DFT results

Ca3BN3 in P63/m, temperature: 600 K by r2SCAN → intragrain lattice thermal conductivity along a for a grain size of 100 nm 2.9 W/m-K, b-axis lattice thermal conductivity of a single 100 nm grain 2.9 W/m-K, c-axis κph within one 100 nm crystallite 3.8 W/m-K
terbium oxysulfide in P-3m1, temperature: 600 K by r2SCAN → intragrain lattice thermal conductivity along a for a grain size of 100 nm 5.9 W/m-K, b-axis lattice thermal conductivity of a single 100 nm grain 5.9 W/m-K, c-axis κph within one 100 nm crystallite 3.1 W/m-K
RbCr3S5 in C2/m, temperature: 300 K by r2SCAN → intragrain lattice thermal conductivity along a for a grain size of 100 nm 1.7 W/m-K, b-axis lattice thermal conductivity of a single 100 nm grain 8.4 W/m-K, c-axis κph within one 100 nm crystallite 2.8 W/m-K
brownmillerite Ca2MnGaO5 in Pnma, temperature: 300 K by r²SCAN+U → intragrain lattice thermal conductivity along a for a grain size of 100 nm 3.4 W/m-K, b-axis lattice thermal conductivity of a single 100 nm grain 2.6 W/m-K, c-axis κph within one 100 nm crystallite 3.4 W/m-K